Computed values

At the BLYP level, orthorhombic iridium disulfide (space group Pnma, orthorhombic) shows a cell volume V (Z = 8) of 438.0 Å³.